{"formula": "Ba5Pt2O9(O2)", "sg": "C2/c", "xc": "DFT-r2SCAN", "mean Bader basin volume (Ba) [Å³]": 22.5, "mean Bader basin volume (Pt) [Å³]": 11.7, "mean Bader basin volume (O) [Å³]": 13.2}
{"formula": "V2IrGe", "sg": "P21/m", "xc": "DFT-r2SCAN", "mean Bader basin volume (V) [Å³]": 10.3, "mean Bader basin volume (Ir) [Å³]": 19.9, "mean Bader basin volume (Ge) [Å³]": 14.7}
{"formula": "HfNi2Zn3", "sg": "P6/mmm", "xc": "DFT-r2SCAN", "mean Bader basin volume (Hf) [Å³]": 15.4, "mean Bader basin volume (Ni) [Å³]": 13.8, "mean Bader basin volume (Zn) [Å³]": 13.3}
{"formula": "SrCa2CrF8", "sg": "Pmmm", "xc": "r2SCAN+U", "mean Bader basin volume (Sr) [Å³]": 15.8, "mean Bader basin volume (Ca) [Å³]": 11.5, "mean Bader basin volume (Cr) [Å³]": 10.6, "mean Bader basin volume (F) [Å³]": 14.3}
{"formula": "NaOsAsO6", "sg": "C2", "xc": "DFT-r2SCAN", "mean Bader basin volume (Na) [Å³]": 8.8, "mean Bader basin volume (Os) [Å³]": 10.4, "mean Bader basin volume (As) [Å³]": 6.2, "mean Bader basin volume (O) [Å³]": 14.4}
{"formula": "IrCuZn2", "sg": "I4/mmm", "xc": "DFT-r2SCAN", "mean Bader basin volume (Ir) [Å³]": 19.3, "mean Bader basin volume (Cu) [Å³]": 11.4, "mean Bader basin volume (Zn) [Å³]": 10.8}
{"formula": "Cm(NO3)(OH)2", "sg": "P21", "xc": "r2SCAN+rVV10", "mean Bader basin volume (Cm) [Å³]": 16.5, "mean Bader basin volume (N) [Å³]": 5.2, "mean Bader basin volume (H) [Å³]": 2.0, "mean Bader basin volume (O) [Å³]": 13.0}
{"formula": "Lu3Ir2Ge3", "sg": "Cmcm", "xc": "DFT-r2SCAN", "mean Bader basin volume (Lu) [Å³]": 14.7, "mean Bader basin volume (Ir) [Å³]": 24.4, "mean Bader basin volume (Ge) [Å³]": 19.8}
{"formula": "Sc6CS3", "sg": "P21/c", "xc": "DFT-r2SCAN", "mean Bader basin volume (Sc) [Å³]": 13.5, "mean Bader basin volume (C) [Å³]": 20.7, "mean Bader basin volume (S) [Å³]": 25.2}
{"formula": "C17H13AgClN3S", "sg": "P-1", "xc": "r2SCAN+rVV10", "mean Bader basin volume (Ag) [Å³]": 24.1, "mean Bader basin volume (C) [Å³]": 10.3, "mean Bader basin volume (N) [Å³]": 13.0, "mean Bader basin volume (H) [Å³]": 6.3, "mean Bader basin volume (S) [Å³]": 23.6, "mean Bader basin volume (Cl) [Å³]": 31.0}
{"formula": "CaMg8Ag4", "sg": "I4/mmm", "xc": "DFT-r2SCAN", "mean Bader basin volume (Ca) [Å³]": 16.4, "mean Bader basin volume (Mg) [Å³]": 11.1, "mean Bader basin volume (Ag) [Å³]": 42.1}
{"formula": "Fe3Am(BO3)4", "sg": "C2", "xc": "r2SCAN+U", "mean Bader basin volume (Fe) [Å³]": 7.6, "mean Bader basin volume (Am) [Å³]": 17.2, "mean Bader basin volume (B) [Å³]": 1.5, "mean Bader basin volume (O) [Å³]": 13.1}
{"formula": "Be2GeSiN4", "sg": "I-4", "xc": "DFT-r2SCAN", "mean Bader basin volume (Be) [Å³]": 1.5, "mean Bader basin volume (Ge) [Å³]": 8.1, "mean Bader basin volume (Si) [Å³]": 3.2, "mean Bader basin volume (N) [Å³]": 13.9}
{"formula": "Pr3WO6Cl3", "sg": "P63/m", "xc": "DFT-r2SCAN", "mean Bader basin volume (Pr) [Å³]": 16.7, "mean Bader basin volume (W) [Å³]": 9.0, "mean Bader basin volume (O) [Å³]": 12.1, "mean Bader basin volume (Cl) [Å³]": 24.5}
{"formula": "Sc2InS4", "sg": "Fd-3m", "xc": "DFT-r2SCAN", "mean Bader basin volume (Sc) [Å³]": 10.4, "mean Bader basin volume (In) [Å³]": 21.4, "mean Bader basin volume (S) [Å³]": 29.0}
{"formula": "K2TlLaF8", "sg": "P2/m", "xc": "DFT-r2SCAN", "mean Bader basin volume (K) [Å³]": 18.2, "mean Bader basin volume (Tl) [Å³]": 14.8, "mean Bader basin volume (La) [Å³]": 18.1, "mean Bader basin volume (F) [Å³]": 14.8}